Computed values

[r2SCAN] Lu₆RuO₁₂ [R3̄, No. 148]: ⟨V_Bader⟩(Lu) = 11.7 Å3, ⟨V_Bader⟩(Ru) = 9.8 Å3, ⟨V_Bader⟩(O) = 13.3 Å3
[PET-MAD-S 1.6 (machine-learned potential)] In₂Al₃AsBi₄ [R3m, No. 160]: C44 = 20.19 GPa, VRH Poisson's ratio = 0.279, longitudinal sound velocity vl (polycrystalline) = 3.472 km/s, transverse elastic wave velocity in the polycrystal = 1.921 km/s, θD^el = 199.4 K
[r2SCAN] WRh₃Ir₂ [Pmmn, No. 59]: ⟨V_Bader⟩(W) = 12.5 Å3, ⟨V_Bader⟩(Rh) = 13.7 Å3, ⟨V_Bader⟩(Ir) = 15.6 Å3
[r2SCAN] Y₄MgAgZn₂ [R3̄m, No. 166]: perceptual lightness L* = 76, CIE a* = -1, CIELAB b* = 3, chroma in the CIE L*a*b* colour space = 3
[r2SCAN] YMoN₃ [C2/c, No. 15] (remark: without LO-TO splitting): highest Γ-point phonon frequency = 1000 1/cm
[r2SCAN shifted to the HSE06 gap] EuB2O4 [Pbcn]: index of refraction along a at a wavelength of 589 nm = 1.78, index of refraction along b at a wavelength of 589 nm = 1.77, RI at 589 nm (along c) = 1.76
[r2SCAN] MgTa4Se8 [P63/mmc]: average interband contribution to Im(ε) in the 800–2500 nm range = 4.6
[r2SCAN] Si₂BP [Pna2₁, No. 33]: V/N = 15.2 Å^3/atom